scheelite-type CaWO₄, Ca 2p level, reference: calcium, in space group 225 by DFT-r2SCAN -> binding energy with respect to the top of the valence band 344.10 eV, core-electron binding energy shift (ΔCEBE) -2.10 eV, ΔBE (initial-state contribution) -4.94 eV, relaxation contribution to the binding energy shift 2.84 eV
ferroelectric SrBi₂Ta₂O₉, O 1s level by DFT-HSE06 -> binding energy with respect to the top of the valence band 526.63 eV
Al5 C3 N1 (P6₃mc), N 1s level by DFT-HSE06 -> binding energy with respect to the top of the valence band 396.07 eV
Ag2 S3 (Fdd2), S 2p3/2 level by DFT-HSE06 -> binding energy with respect to the top of the valence band 162.41 eV